DFT results

Q: What does r2SCAN+U give for tetragonal HfTaVO<sub>6</sub> (space group #102) (calculated at 300 K)?
A: The phonon frequency below which 50% of the heat is carried for a grain size of 100 nm is 86 cm-1 and the phonon frequency below which 90% of the heat is carried for a grain size of 100 nm is 243 cm-1.

Task: estimate the r2SCAN+rVV10 result for monoclinic BiAuO<sub>2</sub> (space group #11) (calculated at 300 K).
Answer: phonon frequency below which 50% of the heat is carried for a grain size of 100 nm 46 cm-1 and phonon frequency below which 90% of the heat is carried for a grain size of 100 nm 218 cm-1

Task: estimate the r²SCAN result for cubic CuFeCr<sub>4</sub>Se<sub>4</sub>S<sub>4</sub> (space group #216) (calculated at 300 K).
Answer: phonon frequency below which 50% of the heat is carried for a grain size of 100 nm 61 cm-1 and phonon frequency below which 90% of the heat is carried for a grain size of 100 nm 122 cm-1

Task: estimate the r²SCAN result for triclinic AlPSeS<sub>3</sub> (space group #1) (calculated at 300 K).
Answer: phonon frequency below which 50% of the heat is carried for a grain size of 100 nm 63 cm-1 and phonon frequency below which 90% of the heat is carried for a grain size of 100 nm 173 cm-1

Task: estimate the r²SCAN result for ZnAlAsS (space group R3m) (at 300 K).
Answer: phonon frequency below which 50% of the heat is carried for a grain size of 100 nm 78 cm-1 and phonon frequency below which 90% of the heat is carried for a grain size of 100 nm 141 cm-1

Task: estimate the r2SCAN+rVV10 result for α-vanadium(V) oxide (calculated at 300 K).
Answer: phonon frequency below which 50% of the heat is carried for a grain size of 100 nm 110 cm-1 and phonon frequency below which 90% of the heat is carried for a grain size of 100 nm 435 cm-1

Q: What does r²SCAN give for tetragonal Na<sub>3</sub>AuO<sub>2</sub> (space group #136) (calculated at 300 K)?
A: The phonon frequency below which 50% of the heat is carried for a grain size of 100 nm is 49 cm-1 and the phonon frequency below which 90% of the heat is carried for a grain size of 100 nm is 240 cm-1.

Q: What does r²SCAN give for tetragonal CaSiP<sub>2</sub> (space group #92) (calculated at 600 K)?
A: The phonon frequency below which 50% of the heat is carried for a grain size of 100 nm is 63 cm-1 and the phonon frequency below which 90% of the heat is carried for a grain size of 100 nm is 229 cm-1.

Task: estimate the r²SCAN result for tetragonal Zr<sub>2</sub>FePdSb<sub>2</sub> (space group #122) (calculated at 300 K).
Answer: phonon frequency below which 50% of the heat is carried for a grain size of 100 nm 84 cm-1 and phonon frequency below which 90% of the heat is carried for a grain size of 100 nm 172 cm-1

Task: estimate the r²SCAN result for PrV2O6(IO3) (space group Pbcm) (at 300 K).
Answer: phonon frequency below which 50% of the heat is carried for a grain size of 100 nm 75 cm-1 and phonon frequency below which 90% of the heat is carried for a grain size of 100 nm 381 cm-1

Q: What does r2SCAN+rVV10 give for tetragonal InAsS<sub>4</sub> (space group #82) (calculated at 600 K)?
A: The phonon frequency below which 50% of the heat is carried for a grain size of 100 nm is 39 cm-1 and the phonon frequency below which 90% of the heat is carried for a grain size of 100 nm is 66 cm-1.

Q: What does r²SCAN give for trigonal PdSnF<sub>6</sub> (space group #163) (calculated at 600 K)?
A: The phonon frequency below which 50% of the heat is carried for a grain size of 100 nm is 52 cm-1 and the phonon frequency below which 90% of the heat is carried for a grain size of 100 nm is 141 cm-1.